Computed values

ScTa4Fe5 (P4/mmm) by CHGNet 0.3.0 (machine-learned potential) -> volume of the conventional unit cell (Z = 1) 144.2 Å³
At2Zn (C2/c, no. 15) by HSE06+D3 -> cell volume V 520.5 Å³, number of atoms in the cell 12
GaNOZn (Pmc21, no. 26) by r²SCAN -> unit cell volume 93.74 Å³, number of formula units Z 2
CaF6Si (R-3, no. 148) by HSE -> cell volume V (hexagonal axes, 24 atoms) 363.8 Å³
MgHfCoRh (F-43m) by r²SCAN -> volume of the conventional unit cell (16 atoms) 244.8 Å³
Au4PdSc (C2/m, no. 12) by r²SCAN -> cell volume (12 atoms) 206.9 Å³
BN (F-43m, no. 216) by DFT-LDA -> unit cell volume (Z = 4) 46.00 Å³, volume per atom 5.750 Å³
Mg2Pb2S5Sn (R3m, no. 160) by r2SCAN+rVV10+SOC -> conventional cell volume (hexagonal axes, Z = 3) 668.9 Å³
Cu2IrTi (P4/mmm, no. 123) by SCAN -> volume of the conventional unit cell 51.64 Å³, number of atoms in the cell 4
CGeSi4Sn2 (Pm, no. 6) by GGA-PBE -> volume of the unit cell 172.7 Å³, number of atoms in the cell 8
BiSiO2N (P4mm) by r²SCAN -> cell volume (5 atoms) 56.95 Å³, volume per atom 11.39 Å³
ordered LiIn0.5Ga0.5O2 (C2/m, no. 12) by r²SCAN -> conventional cell volume (16 atoms) 158.8 Å³
Be2GeSiP4 (I-42m) by r2SCAN+rVV10 -> volume of the conventional unit cell 271.0 Å³, number of formula units Z 2, volume per atom 16.94 Å³
anatase-type O2Zr (I41/amd, no. 141) by r2SCANh -> unit cell volume 171.2 Å³, number of formula units Z 4, volume per atom 14.27 Å³
HgZnTe2 (R3m) by GGA-PBEsol -> unit cell volume (hexagonal axes) 374.2 Å³, number of formula units Z 3
MgCl2·H2O (P21, no. 4) by rev-vdW-DF2 -> conventional cell volume (12 atoms) 181.7 Å³, volume per atom 15.14 Å³